Computed values

formula & space group & case & theory & longest distance from Y to its first shell of neighbours [Å] & strain normal to the (001) plane [%] \\
\hline
Y₂S₃ (yttrium sesquisulfide) & Fddd, No. 70 & (001) plane strained biaxially by -2% & DFT-r2SCAN & 2.757 & 1.194 \\